DFT results

Calculations on CrB-type TaB with r²SCAN+rVV10 yield a unit cell volume (Z = 4) of 89.36 Å³.

Calculations on Sr2FeO3Br (I4mm, tetragonal) with r²SCAN+U+rVV10 yield a cell volume V (14 atoms) of 250.9 Å³ and a volume per atom of 17.92 Å³.

With r2SCAN meta-GGA, we obtain for Ta7B8S8 (P3m1) a unit cell volume (Z = 1) of 337.6 Å³.

Calculations on Sr2FeMoO6 (I4/m) with r2SCAN meta-GGA yield a volume of the conventional unit cell (20 atoms) of 245.0 Å³ and a volume per atom of 12.25 Å³.

Calculations on TaPd7 (Fm-3m, cubic) with mBEEF yield a unit cell volume of 473.7 Å³ and a number of atoms in the cell of 32.

Calculations on Cd2PbO4 (Pbam, orthorhombic) with DFT (PBEsol) yield a cell volume V of 188.2 Å³, a number of formula units Z of 2 and a volume per atom of 13.44 Å³.

Calculations on TiWRu4Al2 (P4/mmm, tetragonal) with GAM yield a conventional cell volume of 112.4 Å³ and a number of atoms in the cell of 8.

With r2SCAN meta-GGA, we obtain for RbCuWS4 (I-4, tetragonal) a unit cell volume (14 atoms) of 365.4 Å³.

Calculations on saltonseaite (K3NaMnCl6) (R-3c, rhombohedral) with r²SCAN+U+rVV10 yield a cell volume V (hexagonal axes, 66 atoms) of 1699 Å³.

With PBE0, we obtain for monoclinic ZnAs2 a cell volume V of 565.9 Å³, a number of atoms in the cell of 24 and a volume per atom of 23.58 Å³.

With r²SCAN+D3(BJ)-ATM, we obtain for B6N5P (Cm, monoclinic) a unit-cell volume of 162.7 Å³, a number of atoms in the cell of 24 and a volume per atom of 6.781 Å³.

Calculations on GePb4C4Sn (I-4) with r2SCAN meta-GGA yield a conventional cell volume of 403.9 Å³ and a number of formula units Z of 2.

With r²SCAN+U+rVV10, we obtain for YCu3CrTc3O12 (R-3, rhombohedral) a conventional cell volume (hexagonal axes) of 619.8 Å³, a number of atoms in the cell of 60 and a volume per atom of 10.33 Å³.

With r2SCAN meta-GGA, we obtain for Sc6HfZr3 (P21/m) a volume of the conventional unit cell of 477.0 Å³ and a number of atoms in the cell of 20.

With HSE06 hybrid DFT, we obtain for Ca3CTe (Pm-3m) a unit cell volume (5 atoms) of 126.5 Å³.

With r²SCAN+rVV10, we obtain for TlAgAlOF5 (Imma, orthorhombic) a unit cell volume of 532.1 Å³ and a number of formula units Z of 4.